Simulation summary

* rock-salt barium selenide [Fm-3m, No. 225]: vdW-DF-C09 electron effective mass 0.36 m_e
* Al2GaScN4 [P4mm, No. 99]: PBE (remark: doubtful) electron effective mass 0.25 m_e
* TiHfPb2O6 [P4mm, No. 99]: PBE (remark: doubtful) electron effective mass 1.03 m_e
* TiZrBa2O6 [P4/mmm, No. 123]: PBEsol (remark: doubtful) electron effective mass 0.66 m_e
* ZrSiC2 [P3m1, No. 156]: PBEsol (remark: doubtful) electron effective mass 0.24 m_e
* cadmium telluride (CdTe), ε_biax = +1% in the (001) plane: PBE electron effective mass 0.05 m_e; vs expt.: unstrained CdTe (zincblende, F-43m): electron mass 0.11 m_e (300 K)
* MoSeTe [P-3m1, No. 164], 2D form, 3-layer: LDA electron effective mass 0.60 m_e
* aluminum nitride (AlN), ε_biax = -0.75% in the (0001) plane: PW91 electron effective mass 0.31 m_e
* lithium cyanamide (Li2CN2) [I4/mmm, No. 139], +2% strain along [001], no Poisson relaxation: PBE electron effective mass 0.75 m_e
* GaSc2Y2N5 [C2/m, No. 12], in the Y2Sc2InN5 lattice: PBE electron effective mass 0.34 m_e
* GaAlHgS4 [I-4, No. 82]: PBEsol electron effective mass 0.21 m_e
* magnesium oxide (MgO), at 4.5 GPa: r2SCAN+D4 electron effective mass 0.38 m_e